First-principles data

We ran r2SCAN+D4 on Mo2PoO8 [P-3m1] and found that its unit-cell volume (11 atoms) is 159.7 Å³.
We ran PBEsol on NbRuCoIr [#216] and found that its unit-cell volume is 222.6 Å³ and its number of formula units Z is 4.
When V2In2N [R-3m] is calculated with r2SCAN, the unit-cell volume (hexagonal axes) is 239.4 Å³ and the number of formula units Z is 3.
We ran RPBE on SrMgHfTiO<sub>6</sub> [#47] and found that its unit-cell volume is 131.0 Å³, its number of atoms in the cell is 10 and its volume per atom is 13.10 Å³.
When HoMn9In2 [P63/mmc] is calculated with PBE, the unit-cell volume is 354.2 Å³ and the number of atoms in the cell is 24.
We ran PBEsol on Zr4VFe6Al [P-3m1] and found that its unit-cell volume (Z = 1) is 170.6 Å³.
We ran LDA on SiSO [#24] and found that its unit-cell volume (12 atoms) is 210.7 Å³.
When SnGe<sub>3</sub>Si<sub>2</sub>N<sub>8</sub> [#6] is calculated with PBEsol, the unit-cell volume is 173.1 Å³ and the number of formula units Z is 1.
We ran r2SCAN+U on NiSi<sub>2</sub>O<sub>5</sub> [#1] and found that its unit-cell volume (Z = 6) is 673.0 Å³ and its volume per atom is 14.02 Å³.
We ran PBEsol on TiNbRh<sub>2</sub>Cu [#40] and found that its unit-cell volume is 610.1 Å³ and its number of formula units Z is 8.
We ran PET-OMAD-S (machine-learned potential) on zinc-blende boron phosphide [#216] and found that its unit-cell volume is 92.30 Å³, its number of formula units Z is 4 and its volume per atom is 11.54 Å³.
When Cu2HfSSe2 [C2/m] is calculated with MACE-MPA-0 (machine-learned potential), the unit-cell volume is 499.8 Å³ and the number of atoms in the cell is 24.
We ran MACE-MPA-0+D3(BJ) (machine-learned potential) on ZrNBr [Pmmn] and found that its unit-cell volume is 126.7 Å³, its number of atoms in the cell is 6 and its volume per atom is 21.12 Å³.
When Cu<sub>3</sub>As<sub>2</sub> [#63] is calculated with r2SCAN+rVV10, the unit-cell volume is 306.0 Å³ and the number of atoms in the cell is 20.
We ran PBE on Pt2Ni3Cu5 [C2/m] and found that its unit-cell volume is 248.4 Å³ and its number of atoms in the cell is 20.
We ran MACE-MPA-0 (machine-learned potential) on PbZnSSe [#186] and found that its unit-cell volume (Z = 2) is 234.9 Å³.
When Zr<sub>4</sub>AsP<sub>2</sub> [#63] is calculated with r2SCAN, the unit-cell volume (Z = 4) is 554.1 Å³ and the volume per atom is 19.79 Å³.
When KSmS<sub>2</sub> [#166] is calculated with PBEsol, the unit-cell volume (hexagonal axes, Z = 3) is 315.2 Å³ and the volume per atom is 26.27 Å³.
We ran PBEsol on FeB-type titanium monosilicide and found that its unit-cell volume is 116.0 Å³ and its number of atoms in the cell is 8.
When BaMg<sub>2</sub>Cu [#160] is calculated with MACE-MPA-0 (machine-learned potential), the unit-cell volume (hexagonal axes, 12 atoms) is 359.1 Å³.
When Sc<sub>3</sub>TiMnP<sub>5</sub> [#156] is calculated with r2SCAN+rVV10, the unit-cell volume is 171.8 Å³, the number of formula units Z is 1 and the volume per atom is 17.18 Å³.
We ran rev-vdW-DF2 on NaOH·H<sub>2</sub>O [#7] and found that its unit-cell volume (12 atoms) is 122.6 Å³.
We ran r2SCAN on Sm2Os3Zn [P63/mmc] and found that its unit-cell volume (12 atoms) is 220.9 Å³ and its volume per atom is 18.41 Å³.
We ran r2SCAN0 on B27 iron monoboride and found that its unit-cell volume (Z = 4) is 71.36 Å³.